## AtBaH (P4/nmm), (100) surface, 7.1 Å thin film
mBEEF results
surface ionisation energy: 5.02 eV

## FeGeOS (P212121), (010) surface, 3.6 Å thin film
HISS results
remark: doubtful: this k-mesh is coarse for a metal
surface ionisation energy: 5.10 eV

## Br3Rb2Tl (Immm), (010) surface, 10.1 Å thin film
GGA-PBEsol results
surface ionisation energy: 5.43 eV

## chalcopyrite Sb2SiZn, (001) surface, terminated by half a layer of Sb over ZnSi, from the bulk band edges
r²SCAN+rVV10 results
surface ionisation energy: 4.84 eV

## Al2MoO6 (P42/mnm), (110) surface
r²SCAN results
surface ionisation energy: 7.48 eV

## AgAlTeSe (I212121), (101) surface, ending in Ag over Se, from the bulk band edges
HSE results
surface ionisation energy: 5.94 eV

## CuS3Ta (Pnma), (001) surface, terminated by 2 S over Ta, from the bulk band edges
HSE results
surface ionisation energy: 6.20 eV

## C8H14N2O9Sr (C2/c), (20-1) surface, ending in 2 H (out of H2O) over HO2, from the bulk band edges
HSE results
surface ionisation energy: 7.23 eV